Computed values

* KMgSb (P4/nmm, no. 129): DFT-LDA volume of the unit cell 176.7 Å³, number of atoms in the cell 6
* VFeP (Pnma, no. 62): PET-OMat-S (machine-learned potential) unit cell volume (Z = 4) 137.5 Å³
* Pt9AlGa2 (P-3m1): r2SCAN meta-GGA volume of the unit cell 178.2 Å³, number of atoms in the cell 12
* La$_{3}$Au$_{3}$Bi$_{2}$SbH$_{3}$ (R3, no. 146): r2SCAN meta-GGA unit cell volume (hexagonal axes) 786.6 Å³, number of formula units Z 3